{"compound": "LaPdScSe3", "space_group": "P2_1/m", "system": "conduction electrons", "method": "r2SCAN with spin–orbit coupling", "remark": "The undoped crystal's own electrons and holes change the coefficient by 10 μV/K or more up to 10²⁰ per cm³ at 300 K, up to 10²⁰ at 600 K and up to 10²⁰ at 900 K, and the second set's often at heavier doping and lower temperature too. Those values hang on the overlap, and on giving electrons and holes the same relaxation time. r2SCAN can close a real gap. HSE06 gives these bands a gap of 0.21 eV", "(PF/τ)_max (300 K) [×10¹⁰ W/(m K² s)]": 3.2, "(PF/τ)_max (600 K) [×10¹⁰ W/(m K² s)]": 8.0, "(PF/τ)_max (900 K) [×10¹⁰ W/(m K² s)]": 16}
{"compound": "CuAlSeS", "space_group": "Cc", "system": "conduction electrons", "method": "HSE06 with spin–orbit coupling", "(PF/τ)_max (300 K) [×10¹⁰ W/(m K² s)]": 7.1, "(PF/τ)_max (600 K) [×10¹⁰ W/(m K² s)]": 24, "(PF/τ)_max (900 K) [×10¹⁰ W/(m K² s)]": 45}
{"compound": "C6H16O4SSn", "space_group": "P-1", "system": "conduction electrons", "method": "r2SCAN with spin–orbit coupling", "(PF/τ)_max (300 K) [×10¹⁰ W/(m K² s)]": 3.8, "(PF/τ)_max (600 K) [×10¹⁰ W/(m K² s)]": 9.3, "(PF/τ)_max (900 K) [×10¹⁰ W/(m K² s)]": 13}
{"compound": "As2O5", "space_group": "P41212", "system": "holes", "method": "HSE06 with spin–orbit coupling", "remark": "The holes are so heavy that they may hop rather than move in bands, which the calculation assumes", "(PF/τ)_max (300 K) [×10¹⁰ W/(m K² s)]": 6.4, "(PF/τ)_max (600 K) [×10¹⁰ W/(m K² s)]": 12, "(PF/τ)_max (900 K) [×10¹⁰ W/(m K² s)]": 13}
{"compound": "orthorhombic AgInSe2", "system": "holes in the valence band", "method": "HSE06 with spin–orbit coupling", "largest ratio of power factor to scattering time at room temperature with a thermopower of at least 100 μV/K in magnitude [×10¹⁰ W/(m K² s)]": 5.0}
{"compound": "ZnBeSe2", "space_group": "P-4m2", "system": "holes in the valence band", "method": "r2SCAN with spin–orbit coupling", "(PF/τ)_max (300 K) [×10¹⁰ W/(m K² s)]": 7.0, "(PF/τ)_max (600 K) [×10¹⁰ W/(m K² s)]": 25, "(PF/τ)_max (900 K) [×10¹⁰ W/(m K² s)]": 53}
{"compound": "Ba2Ag2TeSF2", "space_group": "P4mm", "system": "conduction electrons", "method": "r2SCAN with spin–orbit coupling", "(PF/τ)_max (300 K) [×10¹⁰ W/(m K² s)]": 2.4, "(PF/τ)_max (600 K) [×10¹⁰ W/(m K² s)]": 6.2, "(PF/τ)_max (900 K) [×10¹⁰ W/(m K² s)]": 10}
{"compound": "ordered CdTe0.2S0.8", "space_group": "R3m", "system": "conduction electrons", "method": "HSE06 with spin–orbit coupling", "(PF/τ)_max (300 K) [×10¹⁰ W/(m K² s)]": 1.5, "(PF/τ)_max (600 K) [×10¹⁰ W/(m K² s)]": 4.2, "(PF/τ)_max (900 K) [×10¹⁰ W/(m K² s)]": 7.3}
{"compound": "RbBe2P3O10", "space_group": "C2/c", "system": "holes in the valence band", "method": "r2SCAN with spin–orbit coupling", "remark": "The holes are so heavy that they may hop rather than move in bands, which the calculation assumes", "(PF/τ)_max (300 K) [×10¹⁰ W/(m K² s)]": 3.0, "(PF/τ)_max (600 K) [×10¹⁰ W/(m K² s)]": 1.9, "(PF/τ)_max (900 K) [×10¹⁰ W/(m K² s)]": 1.5}
{"compound": "Sb2O3", "space_group": "Pccn", "system": "holes", "method": "HSE06 with spin–orbit coupling", "(PF/τ)_max (300 K) [×10¹⁰ W/(m K² s)]": 4.2, "(PF/τ)_max (600 K) [×10¹⁰ W/(m K² s)]": 14, "(PF/τ)_max (900 K) [×10¹⁰ W/(m K² s)]": 25}
{"compound": "Mg2TiSnO6", "space_group": "R3", "system": "holes in the valence band", "method": "HSE06 with spin–orbit coupling", "(PF/τ)_max (300 K) [×10¹⁰ W/(m K² s)]": 30, "(PF/τ)_max (600 K) [×10¹⁰ W/(m K² s)]": 43, "(PF/τ)_max (900 K) [×10¹⁰ W/(m K² s)]": 44}
{"compound": "SrMg2O3", "space_group": "Immm", "system": "conduction electrons", "method": "HSE06 with spin–orbit coupling", "(PF/τ)_max (300 K) [×10¹⁰ W/(m K² s)]": 2.6, "(PF/τ)_max (600 K) [×10¹⁰ W/(m K² s)]": 8.5, "(PF/τ)_max (900 K) [×10¹⁰ W/(m K² s)]": 17}
{"compound": "YAl7N8", "space_group": "Cm", "system": "holes", "method": "HSE06 with spin–orbit coupling", "remark": "The holes are so heavy that they may hop rather than move in bands, which the calculation assumes", "(PF/τ)_max (300 K) [×10¹⁰ W/(m K² s)]": 9.8, "(PF/τ)_max (600 K) [×10¹⁰ W/(m K² s)]": 11, "(PF/τ)_max (900 K) [×10¹⁰ W/(m K² s)]": 12}
{"compound": "AgNb3O8", "space_group": "Ibam", "system": "holes", "method": "r2SCAN with spin–orbit coupling", "(PF/τ)_max (300 K) [×10¹⁰ W/(m K² s)]": 14, "(PF/τ)_max (600 K) [×10¹⁰ W/(m K² s)]": 21, "(PF/τ)_max (900 K) [×10¹⁰ W/(m K² s)]": 20}
{"compound": "ZnBeS2", "space_group": "Pna21", "system": "electrons", "method": "r2SCAN with spin–orbit coupling", "(PF/τ)_max (300 K) [×10¹⁰ W/(m K² s)]": 28, "(PF/τ)_max (600 K) [×10¹⁰ W/(m K² s)]": 66, "(PF/τ)_max (900 K) [×10¹⁰ W/(m K² s)]": 99}
{"compound": "Pb3Zr2TiO9", "space_group": "Cm", "system": "conduction electrons", "method": "r2SCAN with spin–orbit coupling", "(PF/τ)_max (300 K) [×10¹⁰ W/(m K² s)]": 12, "(PF/τ)_max (600 K) [×10¹⁰ W/(m K² s)]": 26, "(PF/τ)_max (900 K) [×10¹⁰ W/(m K² s)]": 35}
{"compound": "Nd2O2(O2)", "space_group": "C2/m", "system": "conduction electrons", "method": "HSE06", "(PF/τ)_max (300 K) [×10¹⁰ W/(m K² s)]": 8.3}
{"compound": "Na2Se2", "space_group": "P6_3/mmc", "system": "conduction electrons", "method": "r2SCAN with spin–orbit coupling", "remark": "The undoped crystal's own electrons and holes change the coefficient by 10 μV/K or more up to 10¹⁸ per cm³ at 900 K, and the second set's often at heavier doping and lower temperature too. Those values hang on the gap, and on giving electrons and holes the same relaxation time. r2SCAN usually makes a gap too narrow. HSE06 gives these bands a gap of 1.27 eV", "(PF/τ)_max (300 K) [×10¹⁰ W/(m K² s)]": 2.2}
{"compound": "B1 YN", "system": "holes in the valence band", "method": "r2SCAN with spin–orbit coupling", "remark": "The undoped crystal's own electrons and holes change the coefficient by 10 μV/K or more up to 10¹⁸ per cm³ at 600 K and up to 10¹⁹ at 900 K, and the second set's often at heavier doping and lower temperature too. Those values, of which some even have their sign reversed, hang on the gap, and on giving electrons and holes the same relaxation time. r2SCAN usually makes a gap too narrow. HSE06 gives these bands a gap of 1.07 eV", "(PF/τ)_max (300 K) [×10¹⁰ W/(m K² s)]": 11, "(PF/τ)_max (600 K) [×10¹⁰ W/(m K² s)]": 42, "(PF/τ)_max (900 K) [×10¹⁰ W/(m K² s)]": 98}
{"compound": "HgGa4As4Se", "space_group": "R3m", "system": "conduction electrons", "method": "r2SCAN with spin–orbit coupling", "remark": "The undoped crystal's own electrons and holes change the coefficient by 10 μV/K or more up to 10¹⁸ per cm³ at 900 K, and the second set's often at heavier doping and lower temperature too. Those values hang on the gap, and on giving electrons and holes the same relaxation time. r2SCAN usually makes a gap too narrow. HSE06 gives these bands a gap of 0.90 eV", "(PF/τ)_max (300 K) [×10¹⁰ W/(m K² s)]": 0.78, "(PF/τ)_max (600 K) [×10¹⁰ W/(m K² s)]": 2.7, "(PF/τ)_max (900 K) [×10¹⁰ W/(m K² s)]": 11}
{"compound": "HfZr2Pd4Sb4", "space_group": "I-42m", "system": "conduction electrons", "method": "r2SCAN with spin–orbit coupling", "remark": "The undoped crystal's own electrons and holes change the coefficient by 10 μV/K or more up to 10¹⁸ per cm³ at 600 K and up to 10¹⁹ at 900 K, and the second set's often at heavier doping and lower temperature too. Those values hang on the gap, and on giving electrons and holes the same relaxation time. HSE06 gives these bands a gap of 0.77 eV", "largest ratio of power factor to scattering time at room temperature with a thermopower of at least 100 μV/K in magnitude [×10¹⁰ W/(m K² s)]": 12}
{"compound": "Zn2(BO3)(OH)", "space_group": "P2_1", "system": "holes in the valence band", "method": "r2SCAN with spin–orbit coupling", "(PF/τ)_max (300 K) [×10¹⁰ W/(m K² s)]": 24, "(PF/τ)_max (600 K) [×10¹⁰ W/(m K² s)]": 35, "(PF/τ)_max (900 K) [×10¹⁰ W/(m K² s)]": 36}
{"compound": "CrN2", "space_group": "P-6m2", "system": "holes in the valence band", "method": "r2SCAN with spin–orbit coupling", "remark": "The undoped crystal's own electrons and holes change the coefficient by 10 μV/K or more up to 10¹⁸ per cm³ at 600 K and up to 10¹⁹ at 900 K, and the second set's often at heavier doping and lower temperature too. Those values hang on the gap, and on giving electrons and holes the same relaxation time. r2SCAN usually makes a gap too narrow. HSE06 gives these bands a gap of 0.47 eV", "(PF/τ)_max (300 K) [×10¹⁰ W/(m K² s)]": 6.2, "(PF/τ)_max (600 K) [×10¹⁰ W/(m K² s)]": 19, "(PF/τ)_max (900 K) [×10¹⁰ W/(m K² s)]": 44}
{"compound": "LaBiO3", "space_group": "Pnma", "system": "holes in the valence band", "method": "HSE06 with spin–orbit coupling", "(PF/τ)_max (300 K) [×10¹⁰ W/(m K² s)]": 4.8, "(PF/τ)_max (600 K) [×10¹⁰ W/(m K² s)]": 13, "(PF/τ)_max (900 K) [×10¹⁰ W/(m K² s)]": 21}